First-principles data

formula  space group  case  method  remark  formation energy with Fermi level in mid gap [eV]
LiAgBi₂S₄  #10  point defect V(Bi), site 1e at 0.5 0.5 0, in the growth that favours it most  r²SCAN with HSE06 band edges  -  -0.44
Cu2S  P43212  Er on Cu's site, in the growth that favours it most  r²SCAN with HSE06 band edges  further charges may be stable  2.77